Computed values

| compound | symmetry | method | result |
|---|---|---|---|
| ZrN | P6_3/mmc, no. 194 | r2SCAN, harmonic | top of the phonon spectrum by r2SCAN 582 cm⁻¹; lowest phonon among the waves that double the cell (negative if imaginary) by r2SCAN 70 cm⁻¹; ratio of the lowest phonon gap's upper edge to its lower by r2SCAN (1 if there is no gap) 1.468 |
| Ni3Ge4 | C2/m, no. 12 | r2SCAN, harmonic | top of the phonon spectrum by r2SCAN 307 cm⁻¹; lowest phonon among the waves that double the cell (negative if imaginary) by r2SCAN 55 cm⁻¹; ratio of the lowest phonon gap's upper edge to its lower (1 if there is no gap) by r2SCAN 1.03; root-mean-square displacement of Ge along one axis at 0 K by r2SCAN 0.0411 Å; mean frequency of Ge's vibrations by r2SCAN 161 cm⁻¹; mean force constant of Ge by r2SCAN 125 N/m |
| Pt8DyP2 | C2/m, no. 12 | r2SCAN, harmonic | top of the phonon spectrum by r2SCAN 473 cm⁻¹; lowest phonon among the waves that double the cell (negative if imaginary) by r2SCAN 36 cm⁻¹; ratio of the lowest phonon gap's upper edge to its lower (1 if there is no gap) by r2SCAN 1.59; root-mean-square displacement of Pt along one axis at 0 K by r2SCAN 0.03138 Å; mean force constant of Pt by r2SCAN 168 N/m; root-mean-square displacement of Pt along one axis at 298 K by r2SCAN 0.078 Å |